DFT results

Compound & Space group & Functional & Result \\
\hline
Co2Ca2BSi & Immm & HISS & unit cell volume (Z = 2) 208.7 Å³ \\
YLaO3 & P3m1 & DFT (LDA) & unit cell volume (Z = 1) 71.75 Å³ \\
BiSb3SeTe5 & Cm & r²SCAN+rVV10 & unit cell volume 650.6 Å³; number of atoms in the cell 20 \\
AlYO3 & R-3 & PET-OMat-S (machine-learned potential) & unit cell volume (hexagonal axes) 345.2 Å³; number of formula units Z 6 \\
CsIr4GaAl2Ge & P4/nmm & r²SCAN+rVV10 & unit cell volume (Z = 2) 321.3 Å³ \\
TmGaO3 & Pnma & DFT-r2SCAN & unit cell volume 213.2 Å³; number of formula units Z 4 \\
IrOsZrSc & F-43m & DFT-r2SCAN & unit cell volume (Z = 4) 273.3 Å³; volume per atom 17.08 Å³ \\
AgKO & I4/mmm & DFT-r2SCAN & unit cell volume (Z = 8) 528.0 Å³ \\
TiO2 & P6222 & PET-MAD-S 1.6+D3(BJ) (machine-learned potential) & unit cell volume 176.5 Å³; number of atoms in the cell 9 \\
LiBiO3 & C2/m & r²SCAN+rVV10 & unit cell volume 251.8 Å³; number of formula units Z 4; volume per atom 12.59 Å³ \\
PbTl4Te3 & I4/mcm & DFT-HSE06 & unit cell volume 1068 Å³; number of atoms in the cell 32; volume per atom 33.39 Å³ \\
VMnYSi2 & I-4m2 & PET-OMat-S (machine-learned potential) & unit cell volume (Z = 2) 158.3 Å³ \\
ScCaTeSe & R3m & PET-OMat-S (machine-learned potential) & unit cell volume (hexagonal axes) 309.2 Å³; number of formula units Z 3 \\
Ga12Ru3Fe & Amm2 & DFT-r2SCAN & unit cell volume 545.4 Å³; number of formula units Z 2 \\
Hg2O(NO3) & P21/c & r²SCAN+D4 & unit cell volume (Z = 4) 419.2 Å³; volume per atom 14.97 Å³ \\
CsHgScCl6 & P312 & SCAN & unit cell volume (9 atoms) 304.6 Å³ \\
BiLa3O6 & R-3 & HSEsol & unit cell volume (hexagonal axes) 1055 Å³; number of atoms in the cell 60 \\
Sn2Ta & Fddd & PET-OMAD-S (machine-learned potential) & unit cell volume 1047 Å³; number of formula units Z 16 \\
cuprite (Cu2O) & - & PET-OMAD-S (machine-learned potential) & unit cell volume (Z = 2) 75.41 Å³ \\
Pd3Zn6Ir2Ru & Cmmm & DFT-r2SCAN & unit cell volume 328.0 Å³; number of formula units Z 2 \\
Re3Se4Br & P21/c & r²SCAN+rVV10 & unit cell volume 795.5 Å³; number of formula units Z 4 \\
HfIn3Sc3MgO12 & C2 & MACE-MPA-0+D3(BJ) (machine-learned potential) & unit cell volume 581.2 Å³; number of formula units Z 2 \\
In2Ga2P3Sb & Cmm2 & MS1 & unit cell volume 404.0 Å³; number of formula units Z 2 \\
WHfC2 & R-3m & DFT-PBE & unit cell volume (hexagonal axes, 12 atoms) 136.1 Å³ \\